Formula, Symmetry, Case, Theory, Work function [eV], observed
(001) Ir2HoSi2 surface, "I4/mmm, no. 139", Si termination above 2 Ir, r2SCAN, 4.67, -
(11-21) Zn5Ca surface, "P6/mmm, no. 191", -, r2SCAN, 3.86, -
ScMg8N2, P-3m1, (01-13) surface, r2SCAN, 3.56, -
(130) CrB surface, "Cmcm, no. 63", no spin, PBEsol, 5.00, CrB (Cmcm): work function 3 eV (thermionic emission)
(100) GeTcO4 surface, "I41md, no. 109", -, r2SCAN, 6.18, -
(114) Nb19Ge5 surface, "P2/m, no. 10", -, r2SCAN, 3.81, -
(061) AgNi2La2 surface, "Cmmm, no. 65", no spin, r2SCAN+rVV10, 2.89, -
(20-21) delta′-NbN surface, -, -, PBEsol, 3.73, NbN (phase not stated): work function 3.92 eV
(001) ordered Ta0.5Nb2.5Sb surface, "P-4m2, no. 115", a half-occupied layer of Nb termination above Nb2Sb, r2SCAN, 3.70, -
(010) Ru2Tb3Ge3 surface, "Cmcm, no. 63", 2 Tb termination above 2 Ge, r2SCAN, 2.91, -
(11-20) ZnCu2RuY4 surface, "R-3m, no. 166", 7.3 Å film, HSE06, 3.31, -
ZrRh2Cd, Fm-3m, (210) surface, r2SCAN, 3.90, -
LaMg2As2, -, "slab cut parallel to the (10-11) plane, about 10 Å thick (on the ordered crystal's own axes), with Sb for the outermost As", HISS, 4.78, -
(001) ZnRhZr surface, "Cmcm, no. 63", a half-occupied layer of Zn termination above ZrRh, r2SCAN, 4.11, -
(10-1) Al4W11 surface, "P-1, no. 2", -, r2SCAN, 3.86, -
(112) PdMgCa surface, "Pnma, no. 62", -, r2SCAN+rVV10, 3.43, -
ScHf6N8, Fm-3m, "(110) surface, ending in half a plane of Hf4N4 over ScHf2N4", r2SCAN, 3.54, -
FeSi, -, "slab cut parallel to the (110) plane, about 14 Å thick", PBEsol, 5.03, -
(010) Al10Fe2La surface, "Cmcm, no. 63", -, r2SCAN, 4.39, -
(110) PdTi6Sb surface, "Pm-3, no. 200", a half-occupied layer of PdSb termination above 2 Ti, r2SCAN, 3.86, -
(010) Sr3SiO surface, "Pnma, no. 62", a half-occupied layer of Sr termination above SrSi, r2SCAN+rVV10, 2.36, -
(110) NiInGe surface, "F-43m, no. 216", 10.4 Å film, r2SCAN, 4.53, -
Zr2Co2In, P4/mbm, (100) surface, r2SCAN, 3.67, -
(11-1) CrNiO2 surface, "P21/m, no. 11", -, r2SCAN, 4.28, -
(100) Rh5Ti3 surface, "Pbam, no. 55", Rh termination above Ti, r2SCAN, 4.08, -
(100) AgAuLaGe2 surface, "I-4m2, no. 119", 8.7 Å film, PBEsol+D3(BJ), 3.80, -
(110) Zr2YN3 surface, "I4/mmm, no. 139", -, r2SCAN, 1.80, -
(31-1) Mo2V2C3 surface, "C2/m, no. 12", -, r2SCAN, 4.21, -
(10-11) VPdS2 surface, "P-6m2, no. 187", Pd termination above S, r2SCAN, 5.36, -
(20-25) Re3TaZr2 surface, "R-3m, no. 166", -, r2SCAN, 3.69, -
(10-10) In3Rh2La3 surface, "P-62m, no. 189", 13.2 Å film, HSE06, 2.52, -
Ti3SiC2, P63/mmc, "(10-12) surface, ending in half a plane of Si2C2 over Ti", r2SCAN, 4.57, Ti3SiC2 (P63/mmc): work function 5.07 eV